Calculated properties

DFT (r2SCAN) run on IrBr3 (C2/m) finished: r2SCAN gap without the coupling = 1.76 eV
DFT (r2SCAN) run on SrPdGeO5 (C2/c) finished: r2SCAN gap without the coupling = 0.18 eV
DFT (r2SCAN) run on SnTeS4 (C2/m) finished: r2SCAN gap without the coupling = 0.77 eV
DFT (r2SCAN) run on orthorhombic CsAgCl₂ finished: r2SCAN gap without the coupling = 2.87 eV; vs measured: optical gap 4.38 eV (powder, indirect, microcrystals grown with NaCl additive (Na/Ag = 0.5), Tauc plot)
DFT (r2SCAN) run on C₇H₇CaNO₆ (C2/c) finished: r2SCAN gap without the coupling = 3.89 eV
DFT (r2SCAN) run on Cs₂PaOCl₅ (I4mm) finished: r2SCAN gap without the coupling = 3.64 eV
DFT (r2SCAN) run on BiCrO₄F (C2/m) finished: r2SCAN gap without the coupling = 2.46 eV
DFT (r2SCAN) run on C₁₂H₁₅N₃O₄ (P1) finished: r2SCAN gap without the coupling = 3.02 eV
DFT (r2SCAN) run on lisiguangite (BiCuPtS₃) finished: r2SCAN gap without the coupling = 0.68 eV
DFT (r2SCAN) run on Ba₃In₂WO₉ (Immm) finished: r2SCAN gap without the coupling = 2.85 eV
DFT (r2SCAN) run on lead selenite (PbSeO₃) (P2₁/c) finished: r2SCAN gap without the coupling = 3.76 eV; vs measured: PbSeO3 (P21/m): band gap 3.17 eV
DFT (r2SCAN) run on barium carbonate (BaCO₃) (Pmmn) finished: r2SCAN gap without the coupling = 5.22 eV